DFT results

1. SrCaMg6 (Amm2): r²SCAN unscreened Drude plasma frequency ħω_p 4.53 eV, lowest bare plasma energy over all polarisations 4.30 eV, energy of the lowest-lying plasmon 9.90 eV, plasmonic figure of merit −ε′/ε″ at 633 nm 2.1, solar absorptance of an opaque sample 19 %, luminous transmittance of a 10 nm thick film 41 %
2. KLiAgBr3 (P21/m): r2SCAN+rVV10 energy above the convex hull 28 meV/atom, cohesive energy E_c 3.05 eV per atom, ρ 4.02 g/cm3
3. rhombohedral Na₄ThNp₃S₈ (R3̄m), 237Np Mössbauer effect: r²SCAN Np isomer shift relative to NpAl₂ 24 mm/s
4. orthorhombic VCoGe (Pnma), (010) surface plane, 5.5 Å film: GGA-PBEsol density of electronic states g(E) within roughly 0.2 eV on either side of the Fermi level 1.173 states/eV per atom, spin polarization near E_F -13.74 %, largest local magnetic moment (spin contribution) 0.617 Bohr magnetons
5. Sc4As3S (Cmmm): r²SCAN average volume per atom 19.8 Å^3/atom
6. monoclinic Sr₂AgAl₃ (Cm): r²SCAN Im ε_inter at ħω = 0.5 eV 35, Im ε_inter at ħω = 0.75 eV 30, Im ε_inter at ħω = 1 eV 24, Im ε_inter at ħω = 1.25 eV 22, Im ε_inter at ħω = 1.5 eV 29, Im ε_inter at ħω = 2 eV 23
7. orthorhombic CaPtGa₄ (Cmcm): r²SCAN bandwidth of hyperbolic dispersion 0.00 eV, mean imaginary part of the interband dielectric function from 800 to 2500 nm 47
8. VWBC (Pmm2), 2 + 2 superlattice: r²SCAN average nearest-neighbor distance around B (CN = 6) 2.083 Å